Q: What does r2SCAN give for W substituting for Nb in NbCoGe in F-43m (1 in 8) (remark: doubtful: the moment doesn't fit the electron count, so bands are partly filled on this k-mesh)?
A: The total spin moment per cell is 0.556 μ_B and the largest atomic spin magnetic moment is 0.079 μ_B.

Task: estimate the r2SCAN+rVV10 result for a neutral Sc antisite on the Cr site (ScCr) in monoclinic rubidium scandium chromium oxide (RbScCr₂O₈) in C2/m (36-atom supercell).
Answer: total spin moment per cell 1 μ_B and largest atomic spin magnetic moment 0.360 μ_B

Task: estimate the PBEsol result for a C atom occupying a N lattice site (CN) in cubic K₂NiPbN₆O₁₂ in Fm3̄ (1 out of 12).
Answer: total spin moment per cell 3 μ_B and largest atomic spin magnetic moment 1.352 μ_B

Q: What does TASK give for a W atom occupying a Sn lattice site (WSn) in tetragonal strontium tin oxide (Sr₂SnO₄) in P4₂/ncm (1 out of 4)?
A: The total spin moment per cell is 2 μ_B and the largest atomic spin magnetic moment is 1.615 μ_B.

Task: estimate the WC result for a neutral C vacancy in rhodochrosite (MnCO3) in R-3c (40-atom cell).
Answer: total spin moment per cell 2 μ_B and largest atomic spin magnetic moment 4.558 μ_B

Q: What does PBEsol give for an As atom occupying an O lattice site (As_{O}) (2-fold site) in orthorhombic cobalt vanadium oxide (CoVO₄) in Cmcm (1 out of 24)?
A: The total spin moment per cell is 9 μ_B and the largest atomic spin magnetic moment is 2.397 μ_B.

Task: estimate the r2SCAN result for a neutral Y vacancy (site 2 of 2) in La3Y2LuO9 in P3m1 (45-atom cell).
Answer: total spin moment per cell 3 μ_B and largest atomic spin magnetic moment 0.280 μ_B

Q: What does LDA give for Ge substituting for In (site 4 of 4) in CdIn4P4S in R3m (1 in 16) (remark: doubtful)?
A: The total spin moment per cell is 0.316 μ_B and the largest atomic spin magnetic moment is 0.041 μ_B.

Task: estimate the LDA result for an Au atom occupying a Ga lattice site (AuGa) (2-fold site) in tetragonal Fe-Ga compound FeGa₃ in P4₂/mnm (8.33% Au-doped) (remark: doubtful: the moment doesn't fit the electron count, so bands are partly filled on this k-mesh).
Answer: total spin moment per cell 1.827 μ_B and largest atomic spin magnetic moment 0.922 μ_B

Task: estimate the WC result for a neutral Ti vacancy (VTi) in orthorhombic Zr₂TiSiO₈ in Cmm2 (48-atom supercell).
Answer: total spin moment per cell 4 μ_B and largest atomic spin magnetic moment 0.664 μ_B

Task: estimate the HLE17 result for a Ta atom occupying a vanadium lattice site (Ta_{V}) (4-fold site) in tetragonal scandium vanadium oxide (Sc₂VO₅) in I4̄ (1 out of 5).
Answer: total spin moment per cell 5.04 μ_B and largest atomic spin magnetic moment 1.321 μ_B

Q: What does r2SCAN+D4 give for a neutral Ag vacancy (VAg) in monoclinic francium silver copper selenide (FrAg₂CuSe₂) in C2/m (24-atom supercell)?
A: The total spin moment per cell is 1 μ_B and the largest atomic spin magnetic moment is 0.229 μ_B.

Q: What does LDA give for a Pd atom occupying a Cd lattice site (PdCd) in zincblende CdTe (1 out of 16) (remark: doubtful)?
A: The total spin moment per cell is 0.249 μ_B and the largest atomic spin magnetic moment is 0.062 μ_B.

Q: What does TASK give for a neutral Cl vacancy in a sheet of CoFCl (36-atom cell)?
A: The total spin moment per cell is 35 μ_B and the largest atomic spin magnetic moment is 2.644 μ_B.

Task: estimate the MS1 result for a Rb atom occupying a Sr lattice site (RbSr) in rhombohedral Ba₂SrTeO₆ in R3̄ (1 out of 4).
Answer: total spin moment per cell 0.999 μ_B and largest atomic spin magnetic moment 0.079 μ_B

Task: estimate the r2SCAN+rVV10 result for a Pd atom occupying an In lattice site (PdIn) (site 2 of 2) in γ-InSe (1 out of 14).
Answer: total spin moment per cell 1 μ_B and largest atomic spin magnetic moment 0.366 μ_B